Simulation summary

PdAu5Ga4 (space group C2/m) by DFT (r2SCAN) => unscreened plasma energy of the conduction electrons 5.86 eV, lowest of the three principal unscreened plasma energies 5.29 eV, lowest volume plasmon energy Ep 10.63 eV, negative of the ratio of the real to the imaginary part of the permittivity at 633 nm 0.89, solar absorptance at zero transmittance 27 %, T_lum (film thickness 10 nm) 28 %
LiRuO2 (space group Pnnm) by DFT (r2SCAN) => cell volume per atom 9 A^3/atom
As12BaRh4 (space group Im-3) by DFT (r2SCAN) => reflectance (λ = 450 nm) 50 %, reflectance (λ = 550 nm) 49 %, reflectance (λ = 633 nm) 43 %, reflectance (λ = 650 nm) 42 %
Hf2SSe5Zr (space group P3m1) by rVV10 => calculated min. direct gap 1.088 eV
ordered Mg0.5Cd0.5Sb2 (space group C222_1) by r²SCAN+rVV10 => cell volume per atom 30 A^3/atom
CoMn2 (space group I4/mmm) by DFT (r2SCAN) => bulk modulus B 122 GPa
BiIn2Pd8 (space group P4/mmm) by DFT (r2SCAN) => C11 182 GPa, C12 117 GPa, C13 129 GPa, C33 185 GPa, C44 67.8 GPa, C66 62.0 GPa
In2P4SnZn (space group I-42m), Zn vacancy (VZn), in the growth that favours it most by r²SCAN with HSE06 band edges (remark: further charges may be stable) => defect formation energy ΔHD,q (q = +4, EF = EV) 2.06 eV, defect formation energy ΔHD,q (q = +3, EF = EV) 1.79 eV, defect formation energy ΔHD,q (q = +2, EF = EV) 1.48 eV, defect formation energy ΔHD,q (q = +1, EF = EV) 2.00 eV, defect formation energy ΔHD,q (q = 0, EF = EV) 2.48 eV, defect formation energy ΔHD,q (q = -2, EF = EV) 3.57 eV
Al6Y (space group P4/nbm) by DFT (r2SCAN) => shear elastic modulus 33.6 GPa, E-modulus 87.8 GPa, Poisson ratio 0.31, volumetric mass density 3.08 g/cc, hydrostatic bulk modulus 73.6 GPa, elastic anisotropy index Aᵁ 4.6
C19H14FNO2 (space group P-1) by r²SCAN+rVV10 => electron occupation of the 2p subshell per nitrogen atom 3.3, N 2p-band center vs. VBM (occupied states) -6.24 eV, electron occupation of the 2p subshell per fluorine atom 5.3, F 2p-band center vs. VBM (occupied states) -6.17 eV
CsBiO2 (space group C2/c), at 300 K by DFT (r2SCAN) => median velocity of phonons carrying heat along the best-conducting direction 1.6 km/s, median relaxation time τ of the heat carriers in the direction of maximum thermal conductivity 8.9 ps
Cu4NiPt2 (space group P1) by DFT (r2SCAN) => density of states at the Fermi level with spin-orbit coupling 0.63 per eV per atom, binding energy per atom relative to free atoms (SOC included) 4.41 eV/atom